Simulation summary

compound & space group & functional & remark & result \\
\hline
CuAu-I ordered In0.5Ga0.5As & P-4m2 & r2SCAN meta-GGA & - & unit-cell volume 102.1 Å³; number of atoms in the cell 4 \\
InGaAl8P10 & Pm & r2SCAN meta-GGA & - & unit-cell volume 418.8 Å³; number of formula units Z 1 \\
VTiN & P2_1/c & DFT (PBEsol) & - & unit-cell volume (12 atoms) 131.7 Å³ \\
AgAl & P-6m2 & r2SCAN meta-GGA & - & unit-cell volume 32.75 Å³; number of formula units Z 1; volume per atom 16.38 Å³ \\
CdAu & P4/mmm & HSE06 hybrid DFT & doubtful: it relaxed to a cell whose proportions differ from the given one's by over 8% & unit-cell volume (Z = 1) 37.88 Å³ \\
β-SrCN2 & - & r2SCAN+rVV10 & - & unit-cell volume (hexagonal axes) 203.6 Å³; number of atoms in the cell 12; volume per atom 16.97 Å³ \\
NaDyIn2Cl6 & R3 & r2SCAN+rVV10 & - & unit-cell volume (hexagonal axes) 851.4 Å³; number of atoms in the cell 30; volume per atom 28.38 Å³ \\
RhAgIr2Ba2B4 & C222 & r2SCAN+rVV10 & - & unit-cell volume 351.8 Å³; number of formula units Z 2; volume per atom 17.59 Å³ \\
Sb3Te2 & R-3m & DFT (PBEsol) & - & unit-cell volume (hexagonal axes) 454.8 Å³; number of formula units Z 3 \\
GaIn3P4 & P-43m & DFT (PBE) & - & unit-cell volume 199.9 Å³; number of formula units Z 1 \\
AlMg3 & Pm-3m & PBE+U & - & unit-cell volume (4 atoms) 84.28 Å³ \\
TiSiO4 & Cmmm & rigid-ion Morse (force field) & - & unit-cell volume (Z = 2) 112.4 Å³; volume per atom 9.369 Å³ \\